{"formula": "hafnium osmium silicide HfOsSi", "sg": "P21/m", "xc": "r2SCAN meta-GGA", "unit-cell volume [Å³]": 284.8, "number of formula units Z": 6, "volume per atom [Å³]": 15.82}
{"formula": "ordered Mg0.5Hg0.5Se", "sg": "I-42d", "xc": "AM05", "conventional cell volume (16 atoms) [Å³]": 442.8, "volume per atom [Å³]": 27.67}
{"formula": "Sr2SnS3F2", "sg": "Pnma", "xc": "r2SCAN+D3", "volume of the conventional unit cell [Å³]": 661.1, "number of formula units Z": 4}
{"formula": "Zr5MoSi4", "sg": "P4/m", "xc": "DFT (PBEsol)", "unit cell volume [Å³]": 174.8, "number of atoms in the cell": 10, "volume per atom [Å³]": 17.48}
{"formula": "gallium chromium sulfide GaCr4S8", "sg": "F-43m", "xc": "r2SCAN meta-GGA", "conventional cell volume (Z = 4) [Å³]": 964.1, "volume per atom [Å³]": 18.54}
{"formula": "zirconium tungsten nitride ZrWN2", "sg": "P-6", "xc": "PET-MAD-S 1.6 (machine-learned potential)", "cell volume (12 atoms) [Å³]": 141.3}
{"formula": "Cu3Au-type Pt3Pb", "xc": "DFT-LDA", "unit cell volume (Z = 1) [Å³]": 66.32}
{"formula": "rubidium lithium zinc sulfide RbLiZnS2", "sg": "C2/c", "xc": "PBEsol+D3(BJ)", "volume of the conventional unit cell (Z = 4) [Å³]": 416.8, "volume per atom [Å³]": 20.84}